Calculations on the Mo–O antisite pair in dimolybdenum trioxide (Mo2O3) in R-3c, #167 (charge: 0) with r2SCAN+U (remark: ends as another defect, in which an exchanged atom lies far from the site that it was given) yield a total energy change on exchanging the positions of two nearby atoms of 11.50 eV.

With DFT-r2SCAN, we obtain for Mg and Zn on each other's sites in MgZnSi2As4 in I-4 (charge: 0) a total energy change on exchanging the positions of two nearby atoms of -0.10 eV.

Calculations on the Fe–Ir antisite pair in CaFeIrSi2 in I-4m2, #119 (charge: 0) with DFT-r2SCAN yield a total energy change on exchanging the positions of two nearby atoms of 0.17 eV.

Calculations on the Co–Si antisite pair in ZrCoSi in Pnma, #62 (charge: 0) with DFT-r2SCAN yield a total energy change on exchanging the positions of two nearby atoms of 2.44 eV.